1. Mg4Ag intermetallic (R-3m): r²SCAN imaginary dielectric function ε2 (interband only) at 0.5 eV 99, imaginary dielectric function ε2 (interband only) at 0.75 eV 86, imaginary dielectric function ε2 (interband only) at 1 eV 58, imaginary dielectric function ε2 (interband only) at 1.25 eV 28, imaginary dielectric function ε2 (interband only) at 1.5 eV 14, imaginary dielectric function ε2 (interband only) at 2 eV 7.0
2. Y3Mg3Pd2Ag intermetallic (P-62m): r²SCAN imaginary dielectric function ε2 (interband only) at 3 eV 9.1, imaginary dielectric function ε2 (interband only) at 5 eV 4.5
3. strontium iridium carbide Sr4Ir3C5 (C2/m): r²SCAN imaginary dielectric function ε2 (interband only) at 0.5 eV 24, imaginary dielectric function ε2 (interband only) at 0.75 eV 8.1, imaginary dielectric function ε2 (interband only) at 1 eV 8.1, imaginary dielectric function ε2 (interband only) at 1.25 eV 8.0, imaginary dielectric function ε2 (interband only) at 1.5 eV 6.1, imaginary dielectric function ε2 (interband only) at 2 eV 6.4
4. MgAgAu6 intermetallic (P-6m2): r²SCAN imaginary dielectric function ε2 (interband only) at 3 eV 5.9, imaginary dielectric function ε2 (interband only) at 5 eV 4.3